Simulation summary

TaW2Mo5 in I4/mmm | r²SCAN | single-crystal elastic constant C11: 495 GPa | single-crystal elastic constant C12: 168 GPa | single-crystal elastic constant C13: 168 GPa | single-crystal elastic constant C33: 494 GPa | single-crystal elastic constant C44: 111 GPa | single-crystal elastic constant C66: 111 GPa
SrMnCoAs2 in I-4m2 | r²SCAN | single-crystal elastic constant C11: 111 GPa | single-crystal elastic constant C12: 24.2 GPa | single-crystal elastic constant C13: 37.2 GPa | single-crystal elastic constant C33: 78.2 GPa | single-crystal elastic constant C44: 19.6 GPa | single-crystal elastic constant C66: 34.9 GPa
TaMnB₃ in Cmcm, #63 | r²SCAN | single-crystal elastic constant C11: 475 GPa | single-crystal elastic constant C12: 114 GPa | single-crystal elastic constant C13: 156 GPa | single-crystal elastic constant C22: 540 GPa | single-crystal elastic constant C23: 116 GPa | single-crystal elastic constant C33: 625 GPa
AgBi₂Cl₈ in P1̄, #2 | r2SCAN+rVV10 | single-crystal elastic constant C45: 2.0 GPa | single-crystal elastic constant C46: -0.5 GPa | single-crystal elastic constant C56: -0.5 GPa
NaBa2O in Cmme | r2SCAN+rVV10 | single-crystal elastic constant C11: 33.7 GPa | single-crystal elastic constant C12: 7.1 GPa | single-crystal elastic constant C13: 4.8 GPa | single-crystal elastic constant C22: 13.8 GPa | single-crystal elastic constant C23: 7.2 GPa | single-crystal elastic constant C33: 16.4 GPa
Zn7P10 in Fdd2 | r²SCAN | single-crystal elastic constant C44: 63.3 GPa | single-crystal elastic constant C55: 57.8 GPa | single-crystal elastic constant C66: 45.1 GPa
LuB2C in Pbam | r²SCAN | single-crystal elastic constant C44: 141 GPa | single-crystal elastic constant C55: 120 GPa | single-crystal elastic constant C66: 183 GPa
C6H15ClN2S in P-1 | r2SCAN+rVV10 | single-crystal elastic constant C11: 22.5 GPa | single-crystal elastic constant C12: 13.2 GPa | single-crystal elastic constant C13: 9.4 GPa | single-crystal elastic constant C22: 21.9 GPa | single-crystal elastic constant C23: 4.6 GPa | single-crystal elastic constant C33: 28.5 GPa
BaV₂O₆ in P3̄1m, #162 | r²SCAN | single-crystal elastic constant C11: 226 GPa | single-crystal elastic constant C12: 134 GPa | single-crystal elastic constant C13: 47.3 GPa | single-crystal elastic constant C33: 99.9 GPa | single-crystal elastic constant C44: 26.9 GPa | single-crystal elastic constant C15: 25.2 GPa
C₁₄H₁₂N₂O₄Pb in P1̄, #2 | r2SCAN+rVV10 | single-crystal elastic constant C44: 10.5 GPa | single-crystal elastic constant C55: 3.9 GPa | single-crystal elastic constant C66: 3.4 GPa | single-crystal elastic constant C14: -1.1 GPa | single-crystal elastic constant C15: -1.0 GPa | single-crystal elastic constant C16: -0.6 GPa
BaRh2Sn2 in I4/mmm | r²SCAN | single-crystal elastic constant C11: 123 GPa | single-crystal elastic constant C12: 57.0 GPa | single-crystal elastic constant C13: 50.7 GPa | single-crystal elastic constant C33: 68.2 GPa | single-crystal elastic constant C44: 42.0 GPa | single-crystal elastic constant C66: 46.7 GPa
Ag6AuF12 in P-1 | r²SCAN | single-crystal elastic constant C45: 2.1 GPa | single-crystal elastic constant C46: 1.5 GPa | single-crystal elastic constant C56: 5.2 GPa